Simulation summary

rhombohedral ordered Mg0.5Cd0.5S (space group R3m) | DFT (r2SCAN) | elastic constant C11: 91.5 GPa | elastic constant C12: 46.9 GPa | elastic constant C13: 40.9 GPa | elastic constant C33: 97.8 GPa | elastic constant C44: 16.3 GPa | elastic constant C14: -8.5 GPa
C7H14NNaO9P2 (space group P-1) | r2SCAN+rVV10 | elastic constant C11: 28.6 GPa | elastic constant C12: 18.6 GPa | elastic constant C13: 22.1 GPa | elastic constant C22: 50.2 GPa | elastic constant C23: 16.0 GPa | elastic constant C33: 72.0 GPa
monoclinic Bi2FeSnO6 (space group P21/c) | r2SCAN+U | elastic constant C11: 216 GPa | elastic constant C12: 95.8 GPa | elastic constant C13: 112 GPa | elastic constant C22: 212 GPa | elastic constant C23: 129 GPa | elastic constant C33: 238 GPa
rhombohedral MgTiN2 (space group R-3m) | DFT (r2SCAN) | elastic constant C11: 500 GPa | elastic constant C12: 107 GPa | elastic constant C13: 75.6 GPa | elastic constant C33: 448 GPa | elastic constant C44: 138 GPa | elastic constant C14: -21.7 GPa
Cs2Sn(NH2)6 (space group P-3) | r2SCAN+rVV10 | elastic constant C15: 0.1 GPa
monoclinic zirconium tetraiodide (space group C2/c) | r2SCAN+rVV10 | elastic constant C44: 10.2 GPa | elastic constant C55: 10.8 GPa | elastic constant C66: 8.1 GPa | elastic constant C15: -1.6 GPa | elastic constant C25: 0.2 GPa | elastic constant C35: -2.4 GPa
trigonal CoTeSe (space group P3m1) | r2SCAN+rVV10 | elastic constant C11: 138 GPa | elastic constant C12: 58.8 GPa | elastic constant C13: 36.0 GPa | elastic constant C33: 54.8 GPa | elastic constant C44: 17.1 GPa | elastic constant C14: -9.0 GPa
hexagonal BaPd3Al2 (space group P6/mmm) | DFT (r2SCAN) | elastic constant C11: 143 GPa | elastic constant C12: 59.0 GPa | elastic constant C13: 77.9 GPa | elastic constant C33: 178 GPa | elastic constant C44: 43.3 GPa
monoclinic La6SiAs2Te3 (space group C2/m) | r2SCAN+rVV10 | elastic constant C46: -9.9 GPa
Fe2SiO4 (space group Pnma) | r2SCAN+U | elastic constant C11: 170 GPa | elastic constant C12: 96.4 GPa | elastic constant C13: 96.3 GPa | elastic constant C22: 248 GPa | elastic constant C23: 98.7 GPa | elastic constant C33: 267 GPa
rhombohedral RbZnP3O9 (space group R32) | DFT (r2SCAN) | elastic constant C11: 81.1 GPa | elastic constant C12: 33.4 GPa | elastic constant C13: 19.1 GPa | elastic constant C33: 155 GPa | elastic constant C44: 32.7 GPa | elastic constant C14: -4.3 GPa
trigonal BaHf(AsO4)2 (space group P-3) | DFT (r2SCAN) | elastic constant C15: -0.9 GPa
BiCuS2 (space group Pnma) | r2SCAN+rVV10 | elastic constant C44: 28.6 GPa | elastic constant C55: 22.1 GPa | elastic constant C66: 26.9 GPa
monoclinic Pt2Cu3 (space group C2/m) | DFT (r2SCAN) | elastic constant C44: 82.1 GPa | elastic constant C55: 47.5 GPa | elastic constant C66: 75.4 GPa | elastic constant C15: 30.7 GPa | elastic constant C25: -0.2 GPa | elastic constant C35: -17.9 GPa
tetragonal Sc5Ir4In (space group P4/mmm) | DFT (r2SCAN) | elastic constant C11: 261 GPa | elastic constant C12: 67.4 GPa | elastic constant C13: 84.9 GPa | elastic constant C33: 184 GPa | elastic constant C44: 71.1 GPa | elastic constant C66: 67.5 GPa
monoclinic Pr(SO4)(OH) (space group P21/c) | DFT (r2SCAN) | elastic constant C11: 145 GPa | elastic constant C12: 43.1 GPa | elastic constant C13: 77.3 GPa | elastic constant C22: 156 GPa | elastic constant C23: 62.9 GPa | elastic constant C33: 107 GPa
orthorhombic ZrSnTe3 (space group Pnma) | r2SCAN+rVV10 | elastic constant C11: 32.6 GPa | elastic constant C12: 16.6 GPa | elastic constant C13: 15.5 GPa | elastic constant C22: 67.5 GPa | elastic constant C23: 11.5 GPa | elastic constant C33: 32.0 GPa
orthorhombic Y2CrSbO7 (space group Imma) | r2SCAN+U | elastic constant C44: 110 GPa | elastic constant C55: 109 GPa | elastic constant C66: 115 GPa
monoclinic Zn2In2F7 (space group C2/m) | DFT (r2SCAN) | elastic constant C11: 90.1 GPa | elastic constant C12: 59.5 GPa | elastic constant C13: 49.2 GPa | elastic constant C22: 113 GPa | elastic constant C23: 37.9 GPa | elastic constant C33: 99.5 GPa
Mo3CoB3 (space group Cmcm) | DFT (r2SCAN) | elastic constant C11: 550 GPa | elastic constant C12: 221 GPa | elastic constant C13: 217 GPa | elastic constant C22: 588 GPa | elastic constant C23: 163 GPa | elastic constant C33: 607 GPa
HfTiSbP (space group P-6m2) | DFT (r2SCAN) | elastic constant C11: 194 GPa | elastic constant C12: 74.3 GPa | elastic constant C13: 91.3 GPa | elastic constant C33: 210 GPa | elastic constant C44: 116 GPa
CsCuS4 (space group P212121) | r2SCAN+rVV10 and r2SCAN | elastic constant C11: 87.0 GPa | elastic constant C12: 10.3 GPa | elastic constant C13: 7.3 GPa | elastic constant C22: 29.7 GPa | elastic constant C23: 9.7 GPa | elastic constant C33: 32.7 GPa
Y4AsPTe2 (space group P2/m) | r2SCAN+rVV10 | elastic constant C11: 140 GPa | elastic constant C12: 37.3 GPa | elastic constant C13: 52.2 GPa | elastic constant C22: 141 GPa | elastic constant C23: 52.8 GPa | elastic constant C33: 124 GPa
InSb(P2O7)2 (space group Pna21) | DFT (r2SCAN) | elastic constant C11: 131 GPa | elastic constant C12: 21.2 GPa | elastic constant C13: 22.2 GPa | elastic constant C22: 167 GPa | elastic constant C23: 22.2 GPa | elastic constant C33: 146 GPa
orthorhombic Co3Ni7 (space group Amm2) | DFT (r2SCAN) | elastic constant C44: 161 GPa | elastic constant C55: 158 GPa | elastic constant C66: 138 GPa
monoclinic La4PdGa (space group C2/c) | DFT (r2SCAN) | elastic constant C46: 0.7 GPa
triclinic C10H12O4N2 (space group P-1) | r2SCAN+rVV10 | elastic constant C11: 34.7 GPa | elastic constant C12: 6.6 GPa | elastic constant C13: 10.1 GPa | elastic constant C22: 80.4 GPa | elastic constant C23: 39.5 GPa | elastic constant C33: 31.9 GPa
orthorhombic NbNi2Cu (space group Pmmn) | DFT (r2SCAN) | elastic constant C11: 350 GPa | elastic constant C12: 132 GPa | elastic constant C13: 144 GPa | elastic constant C22: 347 GPa | elastic constant C23: 161 GPa | elastic constant C33: 353 GPa
rhombohedral perovskite potassium niobate | DFT (r2SCAN) | elastic constant C11: 235 GPa | elastic constant C12: 87.7 GPa | elastic constant C13: 61.7 GPa | elastic constant C33: 230 GPa | elastic constant C44: 30.5 GPa | elastic constant C14: -35.3 GPa
orthorhombic Pd3Ag2Zn (space group Cmmm) | DFT (r2SCAN) | elastic constant C11: 219 GPa | elastic constant C12: 71.3 GPa | elastic constant C13: 137 GPa | elastic constant C22: 220 GPa | elastic constant C23: 135 GPa | elastic constant C33: 153 GPa
AgIn3P2Te2 (space group P-4m2) | r2SCAN+rVV10 | elastic constant C11: 91.1 GPa | elastic constant C12: 29.4 GPa | elastic constant C13: 46.7 GPa | elastic constant C33: 76.4 GPa | elastic constant C44: 23.2 GPa | elastic constant C66: 13.3 GPa
tetragonal CuMg6MnO8 (space group P4/mmm) | r2SCAN+U | elastic constant C11: 277 GPa | elastic constant C12: 114 GPa | elastic constant C13: 127 GPa | elastic constant C33: 239 GPa | elastic constant C44: 125 GPa | elastic constant C66: 135 GPa